First-principles data

Within r2SCAN, Ca3MoO6 in P2_1/c is found to have a mass per unit volume of 4.06 g/cc, a formation energy with respect to competing phases of 8 meV/atom and a cohesion energy of 5.83 eV atom⁻¹.
Bi2Sn2Se2S3 in Pnma was studied in r2SCAN+rVV10, where its mass per unit volume equals 6.37 g/cc, its formation energy with respect to competing phases equals 33 meV/atom and its cohesion energy equals 3.41 eV atom⁻¹.